First-principles data

When thortveitite-type V2Cd2O7 is calculated with GGA-PBE, the conventional cell volume (Z = 2) is 322.0 Å³.

We ran MACE-MPA-0 (machine-learned potential) on Al3AgNi2 (P3m1) and found that its conventional cell volume is 85.05 Å³, its number of atoms in the cell is 6 and its volume per atom is 14.17 Å³.

We ran PET-OMat-S (machine-learned potential) on Au2Co4MnMgN2 (I4/mmm) and found that its conventional cell volume (Z = 2) is 237.9 Å³.

When SnNbS2Se2 (P-3m1) is calculated with DFT-LDA, the conventional cell volume (6 atoms) is 125.9 Å³.

When SrBa3S4 (R-3m) is calculated with GGA-PBEsol, the conventional cell volume (hexagonal axes, 24 atoms) is 729.7 Å³.

We ran HSE06 hybrid DFT on CdZn3Se4 (Amm2) and found that its conventional cell volume is 413.3 Å³ and its number of formula units Z is 2.

We ran r²SCAN+rVV10 on Cs3SrCd2Cl9 (P-3m1) and found that its conventional cell volume is 458.2 Å³ and its number of formula units Z is 1.

When NbMoCo (Cm) is calculated with GGA-PBEsol, the conventional cell volume is 345.1 Å³ and the number of formula units Z is 8.